Simulation summary

Calculations on tetragonal CoAuSn4 (#123) with MACE-MPA-0 (machine-learned potential) yield a cell volume (6 atoms) of 137.8 Å³.
Calculations on tetragonal TiVAl2 (#123) with r2SCAN meta-GGA yield a cell volume of 60.11 Å³ and a number of atoms in the cell of 4.